DFT results

1. orthorhombic In3Nb5 (Cmmm): HISS unit cell volume (16 atoms) 301.7 Å³